{"compound": "Pd₁₃Ge₂", "space_group": "P1̄", "system": "pair: Ge Pd", "method": "a learned potential", "cost of the cheapest exchange of two atoms by a learned potential, in cells that it relaxed and DFT didn't [eV]": 0.24, "height of the lowest other order in the smallest cells, or in any if it lies clearly below the crystal, by a learned potential, in cells that it relaxed and DFT didn't [meV per atom]": -4}